First-principles data

With PET-OMat-S (machine-learned potential), we obtain for Nb2VCr (space group C2) (remark: doubtful) a conventional cell volume of 123.8 Å³ and a number of atoms in the cell of 8.

Calculations on InB₆As₇ (space group Fmm2) with PBE+D3(BJ) yield a unit cell volume (56 atoms) of 1063 Å³.

Calculations on MnPd₃ (space group R-3m) with MACE-MPA-0 (machine-learned potential) yield a cell volume V (hexagonal axes) of 184.8 Å³ and a number of formula units Z of 3.

With r2SCAN, we obtain for SmNiBC (space group P4/nmm) a volume of the conventional unit cell of 101.4 Å³ and a number of formula units Z of 2.